formula & space group & case & method & formation energy with the Fermi level at midgap [eV] \\
\hline
In4Bi2S9 & P-3c1 & vacant sulfur site, Wyckoff position 12g (0.03, 0.38, 0.92), chemical potential limit giving the lowest defect formation energy & r2SCAN with HSE06 band edges & 0.61 \\
La2SrO4 & Fd-3m & praseodymium-on-lanthanum substitution, at the allowed chemical potentials that minimize its formation energy & r2SCAN with HSE06 band edges & -0.05 \\